{"compound": "SrPd4CuIn2", "space_group": "R-3m", "method": "r²SCAN", "strontium 4d density of states at the Fermi energy per eV per strontium atom": 0.47, "palladium 4d density of states at the Fermi energy per eV per palladium atom": 0.23, "copper 3d density of states at the Fermi energy per eV per copper atom": 0.13, "indium 5s density of states at the Fermi energy per eV per indium atom": 0.078, "indium 5p density of states at the Fermi energy per eV per indium atom": 0.62}
{"compound": "Mg4Se3S", "space_group": "Pmn21", "system": "N on S's site", "method": "r²SCAN+rVV10 with HSE06 band edges", "unpaired electron number in the q = 0 state": 1, "unpaired electron number in the q = -1 state": 0.00}
{"compound": "(1 1 4)-oriented TiW3 surface", "space_group": "Immm", "method": "r²SCAN", "surface energy per unit area [J/m²]": 3.40}
{"compound": "Cu3SiTe4", "space_group": "I-42m", "system": "neutral Vac_Cu (site 2 of 2), pure-element reservoirs, 32-atom supercell", "method": "HSE", "remark": "doubtful: it includes the strain energy of another functional's geometry", "ΔE_f [eV]": 1.16}
{"compound": "amorphous ZrO2", "system": "interstitial C", "method": "HSE", "remark": "this method missed its lab check; a learned potential made the glass", "standard deviation over sites of the vertical charge transition level above the VBM, charge -1 to -2 [eV]": 0.43, "standard deviation over sites of the vertical charge transition level above the VBM, charge -2 to -1 [eV]": 0.22, "standard deviation over sites of the vertical charge transition level above the VBM, charge -3 to -2 [eV]": 0.25, "standard deviation over sites of the vertical charge transition level above the VBM, charge -3 to -4 [eV]": 0.17, "standard deviation over sites of the vertical charge transition level above the VBM, charge -4 to -3 [eV]": 0.40}
{"compound": "HfNb2Au", "space_group": "P4mm", "method": "r²SCAN", "EFG asymmetry parameter η at the Hf site": 0.00, "frequency of the uppermost Hf NQR line [MHz]": 95.4}
{"compound": "Cu4SiGeSe6", "space_group": "Cm", "method": "HSE", "excess enthalpy over a mechanical mixture of Cmc21 Cu2SiSe3 and Cmc21 Cu2GeSe3 [meV/atom]": 0.076}
{"compound": "Sc4InAl", "space_group": "P-6m2", "system": "[0001]–[1-100] shear strain: +3%", "method": "DFT-LDA", "electronic DOS in a window of about ±0.2 eV centered on the Fermi energy [states/eV per atom]": 1.418}
{"compound": "SrCd2As2", "space_group": "P-3m1", "method": "r²SCAN+rVV10", "linear pressure coefficient of E_g [meV/GPa]": 59.5, "calculated volume deformation potential of the band gap a_V [eV]": -3.28, "calculated rate of change of the minimum vertical gap with the natural logarithm of volume [eV]": -3.28, "bulk modulus [GPa]": 55.1}
{"compound": "SrAg", "space_group": "Pnma", "method": "r²SCAN", "shortest Ag–Ag bond length [Å]": 2.88, "minimum Sr–Ag interatomic distance [Å]": 3.34}
{"compound": "hafnium disulfide (0001) (P-3m1)/Ba2PCl (0001) (R-3m)", "method": "r²SCAN+rVV10", "interface separation energy [J/m²]": 0.23, "shortest interfacial contact distance [Å]": 3.13, "interface dipole [eV]": 1.46}
{"compound": "MgPtCuIn", "space_group": "F-43m", "method": "r²SCAN", "intensity reflection coefficient at 450 nm [%]": 52, "intensity reflection coefficient at 550 nm [%]": 38, "intensity reflection coefficient at 633 nm [%]": 67, "intensity reflection coefficient at 650 nm [%]": 72}
{"compound": "BaPdSnGe2", "space_group": "I4mm", "method": "r²SCAN", "intensity reflection coefficient at 450 nm [%]": 51, "intensity reflection coefficient at 550 nm [%]": 52, "intensity reflection coefficient at 633 nm [%]": 52, "intensity reflection coefficient at 650 nm [%]": 52}
{"compound": "In4SnSe8", "space_group": "R3m", "system": "at 600 K", "method": "r²SCAN+rVV10", "median heat-carrier MFP [nm]": 25, "median group velocity of heat-carrying phonons [km/s]": 1.9, "median heat-carrier lifetime [ps]": 12}
{"compound": "Mg4SSe2Te", "space_group": "R3m", "method": "r²SCAN", "E_f [eV per atom]": -1.38}
{"compound": "SrGa4O7 (110) (C2/c)/RbSmS2 (0001) (R-3m)", "method": "r²SCAN+rVV10", "interface separation energy [J/m²]": 0.24, "shortest interfacial contact distance [Å]": 2.84, "interface dipole [eV]": 1.17}
{"compound": "Rb2CdO2", "space_group": "Pbcn", "method": "r²SCAN", "volume [Å³ per atom]": 21.2}
{"compound": "Ge4Se9", "space_group": "Pca21", "system": "P on Se's site, site 4a at 0.18 0.54 0.81", "method": "r²SCAN+rVV10 with HSE06 band edges", "zero-phonon line (ZPL) for electron capture at q = 0 [eV]": 1.39, "d_FC (electron capture, initial charge state 0) [eV]": 0.59, "mean phonon energy E_ph for capture of an electron by the 0 charge state [meV]": 22, "S (Huang–Rhys, lower bound) for e⁻ capture at q = 0": 26.5, "classical electron capture barrier for charge state 0 [eV]": 0.28, "vertical emission energy for radiative electron capture by the 0 state [eV]": 0.81}
{"compound": "C3H9F6N3O2V2", "space_group": "P222_1", "method": "r²SCAN+U+rVV10", "average spin moment per V atom including induced moments [μ_B]": 1}
{"compound": "Pt2GeO6", "space_group": "C2/m", "system": "300 K", "method": "r²SCAN+rVV10", "median group velocity v_g of the heat carriers in the direction of maximum thermal conductivity [km/s]": 3.2, "κ-weighted median phonon lifetime for transport along the most conductive direction [ps]": 28}
{"compound": "ScMnCoC2", "space_group": "I-4m2", "method": "r²SCAN", "real relative permittivity (n² − k²) at 633 nm": 4.2, "imaginary part of the dielectric constant at a wavelength of 633 nm": 20}
{"compound": "AgInCr4S8", "space_group": "F-43m", "method": "r²SCAN", "volume [Å³ per atom]": 19.2}
{"compound": "NaCaB5O6(OH)6·5H2O", "space_group": "P-1", "method": "MS2", "effective isotropic shear modulus μ [GPa]": 16.9, "isotropic Young's modulus [GPa]": 43.7, "isotropic Poisson ratio ν": 0.294, "elastic constant C11 [GPa]": 72.4, "elastic constant C12 [GPa]": 17.2, "elastic constant C13 [GPa]": 18.5}
{"compound": "CaGa2B2O7", "space_group": "R32", "method": "GGA-PBEsol", "electron band mass [m₀]": 0.57}
{"compound": "AgInSe2O8", "space_group": "C2/m", "method": "r²SCAN", "directional harmonic mean hole mass ⟨1/m_h*⟩⁻¹ [m₀]": 3.997}
{"compound": "Fe2HfSi", "space_group": "Fm-3m", "method": "r²SCAN", "volume [Å³ per atom]": 12.5}
{"compound": "Rh3Pt3Sn2", "space_group": "Pmmm", "method": "r²SCAN", "elastic modulus c11 [GPa]": 333, "elastic modulus c12 [GPa]": 165, "elastic modulus c13 [GPa]": 175, "elastic modulus c22 [GPa]": 334, "elastic modulus c23 [GPa]": 171, "elastic modulus c33 [GPa]": 326}
{"compound": "Bi2NiGaO6", "space_group": "R3", "system": "300 K", "method": "r²SCAN+U", "size of cubic forces relative to harmonic forces in per cent for classical thermal motion": 17, "percentage of the inverse lifetime of heat-carrying phonons due to four-phonon collisions": 6, "off-diagonal contribution to lattice thermal conductivity in percent": 10}
{"compound": "GaAl5SbAs5", "space_group": "P3m1", "method": "evGW0@r²SCAN", "calculated minimum direct energy gap [eV]": 1.407}
{"compound": "BaCa2Ag2Sn2", "space_group": "R-3m", "method": "r²SCAN", "average Bader charge of Ba [e]": 1.32, "average Bader charge of Ca [e]": 1.32, "average Bader charge of Ag [e]": -0.67, "average Bader charge of Sn [e]": -1.32}
{"compound": "Ir2FeGa", "space_group": "Fm-3m", "system": "193Ir Mössbauer spectroscopy", "method": "r²SCAN", "isomeric shift of iridium referred to Ir metal [mm/s]": -0.82, "Mössbauer quadrupole splitting of iridium [mm/s]": 0.00}
{"compound": "brookite (TiO2)", "method": "r²SCAN", "elastic modulus c11 [GPa]": 316, "elastic modulus c12 [GPa]": 177, "elastic modulus c13 [GPa]": 153, "elastic modulus c22 [GPa]": 313, "elastic modulus c23 [GPa]": 165, "elastic modulus c33 [GPa]": 323}